Computed values

HSE06 run on Ti3Sn [Pm-3m] finished: DOS within ~0.2 eV of EF = 0.838 states/eV per atom